Simulation summary

When SnGe2SiS8 (#81) is calculated with optB88-vdW, the conventional cell volume is 291.7 Å³, the number of formula units Z is 1 and the volume per atom is 24.31 Å³.
We ran r²SCAN on ScTi3B6 (#38) and found that its conventional cell volume (Z = 2) is 195.6 Å³.
We ran r²SCAN on Sr2NCl (R-3m) and found that its conventional cell volume (hexagonal axes, Z = 3) is 277.2 Å³.
We ran r²SCAN on A15 Mo3Ga (#223) and found that its conventional cell volume (8 atoms) is 120.5 Å³ and its volume per atom is 15.06 Å³.
When Sc2BiSe (#160) is calculated with r²SCAN, the conventional cell volume (hexagonal axes) is 285.7 Å³ and the number of atoms in the cell is 12.
We ran r²SCAN on Sc2GaP (Cmcm) and found that its conventional cell volume (16 atoms) is 311.4 Å³.
When cubic barium disilicide is calculated with rVV10, the conventional cell volume (12 atoms) is 312.2 Å³.
When CoNiCu2 (#65) is calculated with MACE-MPA-0 (machine-learned potential), the conventional cell volume is 91.86 Å³ and the number of formula units Z is 2.
When Hg2Zn5S5Te2 (#160) is calculated with r²SCANh+SOC, the conventional cell volume (hexagonal axes, Z = 3) is 996.0 Å³ and the volume per atom is 23.71 Å³.
When Si2TiS3Se3 (#156) is calculated with rVV10, the conventional cell volume (9 atoms) is 185.4 Å³ and the volume per atom is 20.60 Å³.
We ran PBE on ordered TiSi0.75Ge0.25 (#10) and found that its conventional cell volume is 120.9 Å³ and its number of atoms in the cell is 8.
We ran PBE on TaNbCo6 (P4/mmm) and found that its conventional cell volume is 96.24 Å³ and its number of formula units Z is 1.
When HfSnS4 (Pnc2) is calculated with r²SCAN, the conventional cell volume is 266.5 Å³ and the number of formula units Z is 2.
We ran r²SCAN+rVV10 on ZnBr2 (R-3m) and found that its conventional cell volume (hexagonal axes, 9 atoms) is 224.6 Å³.
When LaIr2B2 (Fddd) is calculated with LDA, the conventional cell volume (Z = 8) is 595.5 Å³.
We ran MS2 on Al2SiO4(OH)2 (Pnma) and found that its conventional cell volume is 356.0 Å³, its number of atoms in the cell is 44 and its volume per atom is 8.090 Å³.
We ran HSEsol on Mn3B4 (#71) and found that its conventional cell volume is 114.2 Å³, its number of formula units Z is 2 and its volume per atom is 8.160 Å³.
When Ta2NbW3 (#123) is calculated with HSE06, the conventional cell volume is 100.3 Å³ and the number of atoms in the cell is 6.
We ran r²SCAN+D3(BJ)-ATM on Cd3MgZn2O6 (P31m) and found that its conventional cell volume is 165.9 Å³ and its number of formula units Z is 1.
When DyIrSi (Pnma) is calculated with r²SCAN, the conventional cell volume (Z = 4) is 213.2 Å³.
We ran r²SCAN+rVV10 on Pm4HgS2 (#63) and found that its conventional cell volume (28 atoms) is 749.3 Å³.
We ran r²SCAN on aluminium selenide (#44) and found that its conventional cell volume is 253.1 Å³, its number of formula units Z is 2 and its volume per atom is 25.31 Å³.
We ran r²SCAN on SrRh6Sn3As (#187) and found that its conventional cell volume (Z = 1) is 195.1 Å³.
We ran r²SCAN on MgIn2Br4 (#227) and found that its conventional cell volume is 2037 Å³, its number of formula units Z is 8 and its volume per atom is 36.38 Å³.
When portlandite slaked lime is calculated with vdW-DF-cx, the conventional cell volume is 53.10 Å³, the number of atoms in the cell is 5 and the volume per atom is 10.62 Å³.
We ran BEEF-vdW on Sn2PtTe6 (#164) and found that its conventional cell volume is 282.8 Å³ and its number of atoms in the cell is 9.
We ran PBEsol on Fe5Si (Cmmm) and found that its conventional cell volume is 127.7 Å³, its number of formula units Z is 2 and its volume per atom is 10.64 Å³.
When Li3Fe3NiO8 (#166) is calculated with PBEsol (remark: doubtful), the conventional cell volume (hexagonal axes, 45 atoms) is 382.1 Å³.
We ran r²SCAN on Cd4Se3Te (Cm) and found that its conventional cell volume is 487.0 Å³, its number of atoms in the cell is 16 and its volume per atom is 30.44 Å³.
When ZnGaAlS4 (#82) is calculated with MACE-MPA-0 (machine-learned potential), the conventional cell volume (Z = 2) is 302.8 Å³.
We ran r²SCAN-L on In2B2AsP3 (#6) and found that its conventional cell volume (8 atoms) is 147.7 Å³.
When Hf3Sb (#223) is calculated with r²SCAN+D3(BJ), the conventional cell volume (8 atoms) is 168.4 Å³.